{"compound": "LiCaAlF6", "space_group": "P-31c", "method": "SevenNet-0 (machine-learned potential)", "cell volume V (18 atoms) [Å³]": 217.8}
{"compound": "L12 Pt3In", "space_group": "Pm-3m", "method": "MACE-MPA-0 (machine-learned potential)", "unit cell volume (Z = 1) [Å³]": 66.74}
{"compound": "hambergite (Be₂BO₄H)", "method": "r2SCAN+rVV10", "unit cell volume (64 atoms) [Å³]": 516.5}
{"compound": "Zr2TiPd3GeSi2", "space_group": "Imm2", "method": "r²SCAN", "unit cell volume [Å³]": 327.9, "number of formula units Z": 2}
{"compound": "tetragonal sodium thioantimonate", "method": "r2SCAN+D4", "unit-cell volume (Z = 2) [Å³]": 365.9}
{"compound": "hexagonal dinickel silicide", "method": "r²SCAN", "cell volume V (6 atoms) [Å³]": 63.92}
{"compound": "Cu₂NbHf", "space_group": "Pm", "method": "r²SCAN", "volume of the unit cell [Å³]": 1253, "number of formula units Z": 20}
{"compound": "Sn₂CoZr₄Hf₂", "space_group": "Amm2", "method": "HSE06", "conventional cell volume (Z = 2) [Å³]": 378.3}